Simulation summary

Compound	Space group	Method	Result
TaHfAs	Pnma, orthorhombic	r2SCAN	unit cell volume (12 atoms) 213.5 Å³
CdAs2S4	R-3m, rhombohedral	HSE06+D3	unit cell volume (hexagonal axes, 21 atoms) 426.6 Å³
CdO (cadmium(II) oxide)	Fm-3m, cubic	SCAN	unit cell volume 103.7 Å³; number of formula units Z 4; volume per atom 12.97 Å³
RuBi8Lu7O32	P1, triclinic	B3LYP	unit cell volume 666.2 Å³; number of formula units Z 1; volume per atom 13.88 Å³
TcNbSb	I4/mmm, tetragonal	r2SCAN	unit cell volume (Z = 4) 228.1 Å³; volume per atom 19.01 Å³
CdPd2Pt	P4/mmm, tetragonal	r2SCAN+SOC	unit cell volume (Z = 1) 63.63 Å³
PbSiGe2	F-43m	PBE	unit cell volume (Z = 16) 1746 Å³
BiPdLi	I4mm, tetragonal	r2SCAN	unit cell volume (6 atoms) 112.1 Å³
Sn3Ge4Si5	P3m1, trigonal	PBEsol	unit cell volume 291.1 Å³; number of atoms in the cell 12
γ-SnCu3	-	LDA	unit cell volume 215.7 Å³; number of formula units Z 4
CuNiPdSi	I-4m2, tetragonal	rMS-RPBEl	unit cell volume (8 atoms) 96.24 Å³; volume per atom 12.03 Å³
KRbGe2H6	Pm, monoclinic	r2SCAN+rVV10	unit cell volume 171.9 Å³; number of atoms in the cell 10